With r2SCAN and HSE06, we obtain for KNaEuNbO5 (space group P4/nmm) a static k value of 13.1.